First-principles data

InCa3 (P6_3/mmc, No. 194) was studied in r²SCAN (remark: metallic, and in good metals electrons carry most of the heat), where its Pugh ratio (K/G) equals 1.66, its longitudinal sound velocity equals 4.17 km/s, its vt equals 2.41 km/s, its Debye sound velocity vD equals 2.67 km/s, its Debye temperature equals 245 K and its minimum lattice thermal conductivity equals 0.48 W/mK. Ga2ZnSe2S2 (C2, No. 5) was studied in LDA, where its average electron effective mass equals 0.15 mₑ.